{"compound": "Y3Cu2Ag", "space_group": "P4/mmm, No. 123", "method": "r2SCAN+D3(BJ)+SOC", "unit cell volume [Å³]": 127.8, "number of formula units Z": 1}
{"compound": "GeAs2S", "space_group": "P-3m1, No. 164", "method": "rev-vdW-DF2", "volume of the conventional unit cell [Å³]": 180.2, "number of formula units Z": 2}
{"compound": "Cd6ZnS7", "space_group": "R3m, No. 160", "method": "GGA-PBEsol", "unit cell volume (hexagonal axes, Z = 3) [Å³]": 1003}
{"compound": "NbTa5C6", "space_group": "P-3m1, No. 164", "method": "GGA-PBEsol", "cell volume V [Å³]": 131.7, "number of formula units Z": 1, "volume per atom [Å³]": 10.97}
{"compound": "berndtite (stannic sulfide)", "space_group": "P-3m1, No. 164", "method": "PET-OMAD-S+D3(BJ) (machine-learned potential)", "unit-cell volume (3 atoms) [Å³]": 63.00}
{"compound": "tin(II) oxide", "space_group": "Cmce, No. 64", "method": "r2SCAN+rVV10", "conventional cell volume [Å³]": 281.9, "number of atoms in the cell": 16}
{"compound": "columbite-type magnesium metavanadate", "method": "r²SCAN", "unit-cell volume (36 atoms) [Å³]": 362.2}
{"compound": "Ba2Bi2O2Se3", "space_group": "C2/m, No. 12", "method": "SevenNet-l3i5 (machine-learned potential)", "cell volume V (Z = 2) [Å³]": 494.9}